Formula, Space group, Case, Theory, Remark, Result
Br2ClY2, #12, -, r2SCAN+rVV10, -, Cl-site V_zz -2.69 ×10²¹ V/m²; Cl quadrupolar asymmetry parameter η_Q 0.95; magnitude of C_Q(Cl) 5.31 MHz; highest-frequency Cl NQR line 3.02 MHz
Cs2Pd3Te4, Fmmm, -, r2SCAN+rVV10, -, energy above hull (E_hull) 0.0 meV per atom; E_coh per atom 3.52 eV per atom; crystal density 6.18 g/cc; formation enthalpy with spin-orbit coupling -0.745 eV per atom
Ca2CoO5Pd, #36, -, HSE, -, calculated bandgap energy 1.4 eV
GaAlAs2, P-3m1, "(11-20) surface, 7.5 Å film", DFT-LDA, -, work function φ 5.4 eV
Sb2SeSi2Te5, #1, -, optB86b-vdW, -, cell volume per atom 31 Å^3/atom
Co4Ni7PdH, P4/mmm, "double counting: fixed, bands: r2scan, kelvin: 600", "r2SCAN+DMFT at 600 K with a fixed double counting, paramagnetic", -, DMFT bandgap E_g in the PM phase 0.0 eV; largest screened local moment along one axis from paramagnetic DMFT 1.01 μB; largest instantaneous local magnetic moment along one axis from DMFT 1.66 μB
InV3O9, C2/c, -, r²SCAN, -, energy above hull (E_hull) 2 meV per atom; E_coh per atom 5.61 eV per atom; crystal density 3.14 g/cc
Ca2O4Rh, #65, -, r²SCAN, -, average atomic basin volume of calcium from Bader analysis 11.8 Å3; average atomic basin volume of rhodium from Bader analysis 11.9 Å3; average atomic basin volume of oxygen from Bader analysis 15.3 Å3
Nb13Pd3, #38, -, "phonons alone in r2SCAN, at 300 K", -, "electron mean free path λ at room temperature (r2SCAN, with any SOC correction) 3.3 nm; phonon contribution to the electrical resistivity at room temperature at the r2SCAN level, with any spin-orbit coupling (SOC) correction included 41.32 μΩ cm"
Al8La3Pd3, #12, -, r²SCAN, -, stiffness coefficient c46 -6.8 GPa
Sc2Se2Te, #71, -, HISS, -, lowest q = 0 optical phonon frequency ν_opt (minus sign if imaginary) 48.91 1/cm
PdRh2Te2, Ibam, -, r²SCAN, -, avg. Bader charge (Pd) -0.21 e; avg. Bader charge (Rh) -0.17 e; avg. Bader charge (Te) 0.28 e
Cs3YF6, I4/mmm, "(112) surface, ending in F over 2 F, from the bulk band edges", HSE, -, surface electron affinity (EA) 1.1 eV
Br10IrTb6, #2, -, r2SCAN+rVV10, 4f levels left out, energy above hull (E_hull) 0.0 meV per atom; crystal density 6.13 g/cc; M_tot (excl. 4f) 1 μB per formula unit; formation enthalpy with spin-orbit coupling -1.872 eV per atom
Fe4MgSn6, #121, -, r²SCAN, -, K_0 72 GPa
CuNbPt, #187, -, r²SCAN, -, average interband ε₂ between 800 and 2500 nm 23
C2K2NiO6, #166, -, r2SCAN+U, -, energy above hull (E_hull) 24 meV per atom; crystal density 3.27 g/cc
In2Te4Zn, #111, -, LAK, -, cell volume per atom 36 Å^3/atom
NiOSr3, #221, -, PBEsol+DMFT, -, highest long-lived on-site d-electron moment in the paramagnetic (PM) phase 0.724 μB; maximum instantaneous local moment of a d shell 1.049 μB; quasiparticle mass enhancement 2.123
RhScTe, #216, electron transport, HSE06 + spin-orbit coupling, -, maximum power factor divided by relaxation time at room temperature 19 ×10¹⁰ W/(m K² s); maximum power factor divided by relaxation time at 600 K 47 ×10¹⁰ W/(m K² s); maximum power factor divided by relaxation time at 900 K 82 ×10¹⁰ W/(m K² s)
K3Ge(OH)S3·H2O, P-1, -, r²SCAN, -, "frequency ω of the strongest infrared-active mode 3234 1/cm; I_IR of the strongest band 2690 km/mol; infrared intensity sum 8532 km/mol; ω_LO,max 3372 1/cm"
Mn4PdS8, C2/m, -, r²SCAN, "metallic, and in good metals electrons carry most of the heat", Pugh's ductility index (B/G) 2.08; longitudinal elastic wave velocity (v_l) 4.66 km/s; transverse sound velocity 2.52 km/s; Debye sound velocity v_D 2.81 km/s; Debye temp. 320 K; amorphous limit of the lattice thermal conductivity 0.79 W/m·K
Cl6Fr2GdK, #225, -, r2SCAN+rVV10, -, local magnetic moment on Gd 6.94 μB
CLa2PdRu, #123, -, r²SCAN, -, C-site V_zz -3.72 ×10²¹ V/m²; C quadrupolar asymmetry parameter η_Q 0.00